Calculated properties

I41/amd Sn(100) on I4/mmm VNi3(101)
functional: r2SCAN+rVV10
separation work: 3.44 J/m²
shortest distance across the interface: 2.41 angstrom
ΔΦ (Sn relative to VNi3): -0.48 eV

PuNaO2 (#15)
functional: r2SCAN+U
6d-projected electron count per Pu site in the occupied bands: 1.3
VBM-referenced center of mass of the occupied Pu 6d partial DOS: -4.65 eV
5f-projected electron count per Pu site in the occupied bands: 5.3
VBM-referenced center of mass of the occupied Pu 5f partial DOS: -0.90 eV
2p-projected electron count per O site in the occupied bands: 4.9
VBM-referenced center of mass of the occupied O 2p partial DOS: -4.17 eV

ScCsP2Se6 (#198)
functional: r2SCAN+rVV10
calculated Kane parameter E_p for the transition across the lowest direct bandgap: 0.05 eV

AlCa3O (#221)
functional: AM05
average volume per atom: 22.1 Å³/atom

ScCsTe4 (#125)
functional: r2SCAN+rVV10
magnetic moment per atom: 0.00 Bohr magnetons per atom

CsSO3F (#14)
functional: DFT (r2SCAN)
mean Cs on-site force constant: 31 N/m
mean S on-site force constant: 1288 N/m
mean O on-site force constant: 397 N/m
mean F on-site force constant: 169 N/m

CsOH (#62), p-type carriers
functional: r2SCAN + SOC
(PF/τ)_max (300 K): 33 ×10¹⁰ W/(m K² s)
(PF/τ)_max (600 K): 42 ×10¹⁰ W/(m K² s)
(PF/τ)_max (900 K): 41 ×10¹⁰ W/(m K² s)

Pb2OClF(010) on a BaSnO3(100) substrate
functional: r2SCAN+rVV10
separation work: 0.572 J/m²
shortest distance across the interface: 2.48 angstrom
dipole-induced potential shift at the interface: 0.0917 eV

GdSbS (#129)
functional: DFT (r2SCAN)
magnitude of m_s(Gd) with SOC: 6.96 Bohr magnetons

(100) CoBa2O4 surface (#62), terminated by O (out of BaO), with Ba (out of BaO) and Ba beneath, from the bulk band edges
functional: r2SCAN+U
CBM depth below vacuum: 2.04 eV

CuYSeS (#156)
functional: DFT (r2SCAN)
calculated E_g (direct): 2.04 eV

La8AgAuAl2 (I4/mmm), +1.5% shear strain between [100] and [001]
functional: DFT-PBEsol
lowest optical-branch frequency at the BZ center (negative for an imaginary mode): 37.52 1/cm

HfCoGe (Pnma), (001) surface, 7.1 Å film
functional: HISS
calculated band gap E_g: 0.00 eV

TlF3 (#62)
functional: DFT (r2SCAN)
remark: without LO-TO splitting
top zone-centre optical mode: 505 1/cm

RbCaRu2O8 (P-3m1)
functional: DFT (r2SCAN)
EFG tensor eigenvalue V_zz for Rb: -5.02 ×10²¹ V/m²
EFG asymmetry parameter η at the Rb site: 0.00
magnitude of C_Q(Rb): 16.2 MHz
highest nuclear quadrupole resonance frequency of rubidium: 8.10 MHz
EFG tensor eigenvalue V_zz for Ca: -1.39 ×10²¹ V/m²
EFG asymmetry parameter η at the Ca site: 0.00

AlGaSb2 (#160), C_{Sb}, lattice site 3a (0 0 0.12), growth environment most favourable for its incorporation
functional: r2SCAN+rVV10 with HSE06 band edges
formation energy with the Fermi level at midgap: 1.60 eV

(11-20) NiPdCo6 surface (#156), film 3.8 angstroms in thickness
functional: DFT-PBEsol
mean density of states in a window of roughly ±0.2 eV centred on E_F: 1.377 states/eV per atom
spin polarization near the Fermi level: -72.26 %
max. atomic spin moment m_s: 2.012 Bohr magnetons

SnRbCsS3 (#12)
functional: r2SCAN+rVV10
band-gap shift per unit pressure: 57.0 meV/GPa
calculated V(dE_g/dV): -1.03 eV
calculated rate of change of the minimum vertical gap with the natural logarithm of volume: -1.03 eV
bulk modulus B: 18.1 GPa

GeSeS (#25), T = 300 K
functional: r2SCAN+rVV10
a-axis lattice thermal conductivity of a single 100 nm grain: 19 W/(m K)
phonon thermal conductivity in the b direction inside one 100 nm grain: 14 W/(m K)
lattice thermal conductivity along the c axis within a single 100 nm grain: 0.65 W/(m K)

Mo2N3 (Cmc21)
functional: DFT (r2SCAN)
average volume per atom: 17.0 Å³/atom

Ba2HoInSe5 (Cmc21), (010) surface, ending in Se over InSe
functional: r2SCAN+rVV10
surface energy σ: 0.52 J/m²

GaAs(100)/ZnSe(100) heterostructure, lattice match 2
functional: r2SCAN+rVV10 with HSE06 band edges
valence band offset ΔE_v (positive if lower in ZnSe): 0.61 eV
experiment: the interface of GaAs with ZnSe: valence band offset = 1 eV (GaAs's edge is the higher, approximate value)

Ga3In8 (#12)
functional: optB88-vdW
remark: doubtful: the k-mesh, or the interpolation on it, may be too coarse
mean density of states in a window of roughly ±0.4 eV centred on E_F: 0.420 states/eV per atom

LiAuF6 (R-3)
functional: DFT (r2SCAN)
valence-band hole effective mass within the ab plane: 4.2 m_e
hole effective mass along the c axis: 3.1 m_e